Within a photodiode's simulation (drift-diffusion, with HSE06's gap and carriers and r2SCAN+rVV10's spectrum), bismuthinite (Bi2S3) (space group Pnma) is found to have a bandwidth × quantum efficiency of 0.00 GHz and a photodiode quantum efficiency (QE) at 850 nm of 0.00 %.